According to r2SCAN+D4, Br1 I1 N2 O6 [P1, triclinic] has a total spin moment per formula unit of 0.00 μB.
At the r2SCAN+U+rVV10 level, F2 Ni1 O6 S2 [P-3, trigonal] (remark: the magnetic order is undecided) shows a magnetic moment of 2.00 μB per formula unit.